DFT results

Calculations on Sn2Ca2AsP in P4mm with mBEEF yield a unit cell volume of 160.3 Å³ and a number of atoms in the cell of 6.
Calculations on silver aluminum telluride in Pna21 with r²SCAN yield a unit cell volume of 492.5 Å³ and a number of formula units Z of 4.
Calculations on Au2BaSiSe4 in C2221 with r2SCAN+rVV10 yield a unit cell volume (Z = 4) of 850.9 Å³ and a volume per atom of 26.59 Å³.
With r²SCAN, we obtain for Cu3MgS8 in R-3 a unit cell volume (hexagonal axes) of 607.0 Å³ and a number of formula units Z of 3.